Computed values

Ca5CdSe6 in C2/m was studied in r2SCAN+rVV10 shifted to the HSE06 gap, where its long-wavelength refractive index equals 2.36, its electronic dielectric constant equals 5.55, its index of refraction n for 589 nm light equals 2.49, its optical birefringence (λ → ∞) equals 0.002, its Δn(589 nm) equals 0.003 and its Abbe number Vd equals 12.
Cd₂K₂TeSe₂ in C2/m was studied in r2SCAN+rVV10 shifted to the HSE06 gap, where its long-wavelength refractive index equals 2.30, its electronic dielectric constant equals 5.27, its index of refraction n for 589 nm light equals 2.51, its optical birefringence (λ → ∞) equals 0.295, its Δn(589 nm) equals 0.559 and its absorption threshold for vertical transitions at α = 1 μm⁻¹ equals 2.20 eV.
potassium neptunium oxide (KNpO₄) in P2₁/c was studied in r2SCAN shifted to the HSE06 gap with spin–orbit coupling, where its long-wavelength refractive index equals 1.97, its electronic dielectric constant equals 3.88, its index of refraction n for 589 nm light equals 2.05, its optical birefringence (λ → ∞) equals 0.123, its Δn(589 nm) equals 0.164 and its Abbe number Vd equals 13.
Sn2Te3 in Pnma was studied in r2SCAN+rVV10 shifted to the HSE06 gap, where its long-wavelength refractive index equals 4.85, its electronic dielectric constant equals 23.5, its index of refraction n for 589 nm light equals 5.07, its optical birefringence (λ → ∞) equals 0.691, its Δn(589 nm) equals 0.326 and its absorption threshold for vertical transitions at α = 1 μm⁻¹ equals 0.64 eV.
cesium erbium manganese chloride (CsErMnCl₆) in P312 was studied in r2SCAN+U+rVV10 shifted to the HSE06 gap, where its long-wavelength refractive index equals 1.64, its electronic dielectric constant equals 2.70, its index of refraction n for 589 nm light equals 1.67, its optical birefringence (λ → ∞) equals 0.005, its Δn(589 nm) equals 0.006 and its Abbe number Vd equals 43.
Within r2SCAN+rVV10 shifted to the HSE06 gap, Cs2Y2ZrSe6 in C2/m is found to have a long-wavelength refractive index of 2.36, an electronic dielectric constant of 5.55, an index of refraction n for 589 nm light of 2.58, an optical birefringence (λ → ∞) of 0.163, a Δn(589 nm) of 0.272 and an absorption threshold for vertical transitions at α = 1 μm⁻¹ of 2.86 eV.
Within r2SCAN+rVV10 shifted to the HSE06 gap, lithium scandium neptunium chloride (Li₂ScNpCl₈) in P2/m is found to have a long-wavelength refractive index of 1.82, an electronic dielectric constant of 3.30, an index of refraction n for 589 nm light of 1.87, an optical birefringence (λ → ∞) of 0.104, a Δn(589 nm) of 0.162 and an absorption threshold for vertical transitions at α = 1 μm⁻¹ of 2.93 eV.
Within r2SCAN+rVV10 shifted to the HSE06 gap, gold chloride (Au₂Cl₃) in Fdd2 is found to have a long-wavelength refractive index of 2.65, an electronic dielectric constant of 7.01, an index of refraction n for 589 nm light of 2.57, an optical birefringence (λ → ∞) of 0.499, a Δn(589 nm) of 0.519 and an absorption threshold for vertical transitions at α = 1 μm⁻¹ of 1.17 eV.
Within r2SCAN+rVV10 shifted to the HSE06 gap, C₄H₆F₄Li₂N₂O₁₁S₄ in P1̄ is found to have a long-wavelength refractive index of 1.53, an electronic dielectric constant of 2.35, an index of refraction n for 589 nm light of 1.55, an optical birefringence (λ → ∞) of 0.064, a Δn(589 nm) of 0.067 and an Abbe number Vd of 65.
Within r2SCAN+U shifted to the HSE06 gap, magnesium iron rhodium oxide (MgFeRhO₄) in P4₁22 is found to have a long-wavelength refractive index of 2.22, an electronic dielectric constant of 4.93, an index of refraction n for 589 nm light of 2.34, an optical birefringence (λ → ∞) of 0.008, a Δn(589 nm) of 0.013 and an Abbe number Vd of 10.
Within r2SCAN shifted to the HSE06 gap, AgHfGeO5 in C2/c is found to have a long-wavelength refractive index of 2.13, an electronic dielectric constant of 4.53, an index of refraction n for 589 nm light of 2.51, an optical birefringence (λ → ∞) of 0.265, a Δn(589 nm) of 0.490 and an absorption threshold for vertical transitions at α = 1 μm⁻¹ of 2.24 eV.
C₁₁H₁₀O₅ in P2₁ was studied in r2SCAN+rVV10 shifted to the HSE06 gap, where its long-wavelength refractive index equals 1.77, its electronic dielectric constant equals 3.14, its index of refraction n for 589 nm light equals 1.82, its optical birefringence (λ → ∞) equals 0.438, its Δn(589 nm) equals 0.509 and its Abbe number Vd equals 19.
perovskite barium zirconium sulfide in Pnma was studied in r2SCAN+rVV10 shifted to the HSE06 gap, where its long-wavelength refractive index equals 2.80, its electronic dielectric constant equals 7.83, its index of refraction n for 589 nm light equals 3.52, its optical birefringence (λ → ∞) equals 0.012, its Δn(589 nm) equals 0.049 and its absorption threshold for vertical transitions at α = 1 μm⁻¹ equals 1.89 eV.
Within r2SCAN+rVV10 shifted to the HSE06 gap, magnesium cadmium chloride (MgCd₅Cl₁₂) in C2/m is found to have a long-wavelength refractive index of 1.82, an electronic dielectric constant of 3.33, an index of refraction n for 589 nm light of 1.86, an optical birefringence (λ → ∞) of 0.040, a Δn(589 nm) of 0.042 and an Abbe number Vd of 39.
copper gallium chromium oxide (CuGaCrO₄) in P4₁22 was studied in r2SCAN+U shifted to the HSE06 gap, where its long-wavelength refractive index equals 2.31, its electronic dielectric constant equals 5.35, its index of refraction n for 589 nm light equals 2.71, its optical birefringence (λ → ∞) equals 0.039, its Δn(589 nm) equals 0.049 and its absorption threshold for vertical transitions at α = 1 μm⁻¹ equals 2.36 eV.
Within r2SCAN shifted to the HSE06 gap, cesium rubidium fluoride (CsRbF₃) in Cm is found to have a long-wavelength refractive index of 1.53, an electronic dielectric constant of 2.35, an index of refraction n for 589 nm light of 1.57, an optical birefringence (λ → ∞) of 0.261, a Δn(589 nm) of 0.335 and an Abbe number Vd of 15.